Calculated properties

DFT (LDA) gives rock-salt YBi a unit cell volume (8 atoms) of 235.6 Å³ and a volume per atom of 29.46 Å³.